DFT results

compound  symmetry  system  method  result
Al8O14Si  Pmc21  neutral Al-site vacancy, site 2a at 0 0.06 0.13, Al-rich  r2SCAN meta-GGA  formation energy before geometry optimization 12.75 eV; net moment change 1 Bohr magnetons
Y7ScO12  C2/c  neutral Sc vacancy, Sc-rich  r2SCAN meta-GGA  formation energy before geometry optimization 15.80 eV; net moment change 1 Bohr magnetons
Ge2W  Pnma  neutral W-site vacancy, W-rich  r2SCAN meta-GGA  formation energy before geometry optimization 2.31 eV; net moment change 0.0 Bohr magnetons
LiCuVO4  Imma  neutral Li vacancy, Li-rich  r2SCAN meta-GGA  formation energy before geometry optimization 4.79 eV